Simulation summary

According to DFT-PBEsol, AgCu$_{6}$In (P-6m2, hexagonal) has a volume of the unit cell (8 atoms) of 105.5 Å³.
At the DFT (r2SCAN) level, BaPb$_{2}$IF$_{5}$ (P4/nmm, tetragonal) shows a volume of the unit cell of 366.1 Å³, a number of formula units Z of 2 and a volume per atom of 20.34 Å³.